DFT results

r²SCAN gives potassium ruthenium tantalum oxide (K₂RuTaO₆) [Fm3̄m] a unit cell volume of 487.6 Å³ and a number of atoms in the cell of 40.

rVV10 gives TiReSeTe3 [P3m1] a unit cell volume (Z = 1) of 157.2 Å³.

LDA gives Na₂ScPS₄ [P2/m] a cell volume (Z = 1) of 146.9 Å³.

PBEsol predicts that calcium lead telluride (CaPb₂Te₃) [Immm] has a unit cell volume (Z = 2) of 394.9 Å³.

SevenNet-0 (machine-learned potential) predicts that strontium titanium tin oxide (Sr₂TiSnO₆) [P4/mmm] has a conventional cell volume of 130.8 Å³ and a number of atoms in the cell of 10.

r²SCAN+rVV10 gives KPdPS4 [P42/mnm] a volume of the unit cell of 762.7 Å³ and a number of atoms in the cell of 28.

PET-OMat-S (machine-learned potential) predicts that hafnium tantalum nitride (HfTaN₂) [P3̄m1] has a cell volume V (Z = 1) of 46.17 Å³.

SCAN predicts that L12 Pt3Sn [Pm-3m] has a unit cell volume of 63.14 Å³ and a number of formula units Z of 1.

PBEsol gives calcium silver arsenide (CaAgAs) [P6₃/mmc] a unit cell volume (6 atoms) of 130.1 Å³.

HSE06 gives MoNi5 [P-62m] a unit-cell volume (Z = 1) of 66.60 Å³.

r²SCAN predicts that yttrium gold germanide (Y₂AuGe) [Amm2] has a conventional cell volume of 190.0 Å³ and a number of formula units Z of 2.

TPSS gives lutetium rhodium hydride (LuRhH₆) [R3̄m] a cell volume V (hexagonal axes, Z = 3) of 176.5 Å³.

GFN1-xTB (tight binding) gives ordered W₀.₅Mo₀.₅S₂ [P6̄m2] (remark: doubtful: it relaxed to a cell whose proportions differ from the given one's by over 8%) a cell volume (6 atoms) of 103.8 Å³ and a volume per atom of 17.30 Å³.

MACE-MPA-0 (machine-learned potential) gives A15 elemental tantalum a unit cell volume of 149.5 Å³ and a number of atoms in the cell of 8.

r²SCAN predicts that Hg₆(PF₆)Te₄F₃ [P3m1] has a volume of the unit cell of 513.4 Å³ and a number of atoms in the cell of 20.

EAM (force field) gives the Ag-Cu compound Ag₇Cu₃ [Amm2] a unit cell volume of 310.3 Å³ and a number of atoms in the cell of 20.

PBEsol predicts that the Ga-Bi compound GaBi₃ [Pm3̄m] has a unit-cell volume of 112.1 Å³ and a number of formula units Z of 1.

r²SCAN gives LaZr2Ni9 [R-3m] a unit cell volume (hexagonal axes) of 493.9 Å³ and a number of formula units Z of 3.

r²SCAN+rVV10 gives Ti₄S₃SeTe₄ [P3m1] a unit-cell volume of 284.1 Å³ and a number of atoms in the cell of 12.

PBE gives the Gd-Ag-Pb compound GdAgPb [P6₃/mmc] a unit-cell volume (Z = 2) of 153.3 Å³.

r²SCAN gives the Co-Ni-Pt compound Co₂NiPt [P4₂/mmc] a volume of the unit cell of 96.56 Å³ and a number of formula units Z of 2.

MS0 predicts that Ca₂AuO₂Cl [R3̄m] has a volume of the unit cell (hexagonal axes) of 347.2 Å³, a number of atoms in the cell of 18 and a volume per atom of 19.29 Å³.

PET-OMAD-S+D3(BJ) (machine-learned potential) gives carbon tet [I4̄2m] a unit cell volume (Z = 2) of 237.9 Å³.

rigid-ion Morse (force field) gives ilmenite cobalt titanium trioxide a unit cell volume (hexagonal axes, 30 atoms) of 318.0 Å³.

r²SCAN gives barium tin oxide (Ba₂Sn₃O₈) [C2/m] a cell volume (26 atoms) of 422.8 Å³.

PBE+D3(BJ) gives Ga₄Se₃S [P3m1] a conventional cell volume of 189.0 Å³ and a number of formula units Z of 1.

PET-MAD-S 1.6 (machine-learned potential) gives In₄Al₄P₄Sb₃As [R3m] a cell volume V (hexagonal axes) of 1278 Å³ and a number of atoms in the cell of 48.

PBE gives In3Al [I4/mmm] a cell volume V of 199.6 Å³ and a number of formula units Z of 2.

HSE06 gives francium zinc arsenide (FrZnAs) [P6̄m2] a unit cell volume of 96.45 Å³ and a number of atoms in the cell of 3.

PET-OMAD-S (machine-learned potential) predicts that the Cu-Ga-Sn compound CuGaSn [R3̄m] has a volume of the unit cell (hexagonal axes) of 338.9 Å³ and a number of atoms in the cell of 18.

r²SCAN+rVV10 predicts that CuNbN2 [R-3m] has a volume of the conventional unit cell (hexagonal axes) of 147.6 Å³, a number of formula units Z of 3 and a volume per atom of 12.30 Å³.

PBE predicts that W₃Ta₃B₂P₂ [Amm2] has a volume of the unit cell (20 atoms) of 268.3 Å³.